AuBO2 [P3m1]
functional: r2SCAN
volume of the conventional unit cell (4 atoms): 39.48 Å³

Cs4KCuO2Te [P4/mmm]
functional: SCAN+rVV10
volume of the unit cell (9 atoms): 318.0 Å³

C15 TiCo2
functional: PBEsol
unit cell volume (24 atoms): 280.3 Å³

Sc3ZrO6 [P21/m]
functional: r2SCAN
unit cell volume: 221.4 Å³
number of atoms in the cell: 20
volume per atom: 11.07 Å³

rhombohedral BiAlO3 [R3c]
functional: TM
volume of the conventional unit cell (hexagonal axes, 30 atoms): 328.9 Å³
volume per atom: 10.96 Å³

La8P4SeS2 [C2/m]
functional: HSEsol
unit-cell volume: 834.4 Å³
number of formula units Z: 2
volume per atom: 27.81 Å³

AlB3PSb2As [Pm]
functional: PET-MAD-S 1.6 (machine-learned potential)
unit cell volume: 140.5 Å³
number of atoms in the cell: 8

Sm2ZrCo2Si3 [Cmcm]
functional: PBEsol
unit cell volume (32 atoms): 558.7 Å³

AlInSbBi [Pmm2]
functional: vdW-DF2
unit cell volume: 151.5 Å³
number of atoms in the cell: 4

Zn4Se5O3 [P-43m]
functional: PBEsol
conventional cell volume: 197.9 Å³
number of formula units Z: 1

Y2Ga3 [Fdd2]
functional: r2SCAN
cell volume (Z = 8): 854.8 Å³

Sr2SnS4 [Ama2]
functional: r2SCAN+rVV10
unit cell volume (28 atoms): 748.2 Å³